crystal & symmetry & system & theory & γ [mJ/(mol K²)] \\
\hline
Mo3VS2Se6 & Pm & +2.4% biaxial strain in the (001) plane & PBEsol+DMFT & 10.75 \\